Simulation summary

Task: estimate the r2SCAN+rVV10 result for the francium gold chloride FrAuCl<sub>3</sub> [I4/mmm].
Answer: energy above hull 0.0 meV/atom, density 5.88 g/cm³ and formation energy with spin-orbit coupling -1.300 eV/atom

Task: estimate the r2SCAN meta-GGA result for the silver scandium titanium sulfide AgScTiS<sub>4</sub> [Imma].
Answer: energy above hull 0.0 meV/atom, cohesive energy 4.81 eV/atom and density 3.78 g/cm³